DFT results

* V(111) (Im-3m)/SrZn2P2(0001) (P-3m1): r2SCAN+rVV10 (remark: this method failed a lab check: work of separation) work of separation 3.47 J/m²
* C12H8Cl2FeN4 [No. 14]: r2SCAN+rVV10 slowest magnon speed 0.24 km/s
* Ac3NpP2N8 [P-3m1]: r²SCAN shear modulus 40.5 GPa, Young's modulus 112 GPa, Poisson ratio 0.38, density 8.82 g/cm³, hydrostatic bulk modulus 152 GPa, universal anisotropy index 5.0
* Y3Ag3HfSe8 [No. 166]: r2SCAN+rVV10 shifted to the HSE06 gap refractive index at 589 nm (across c) 3.08, refractive index at 589 nm (along c) 2.90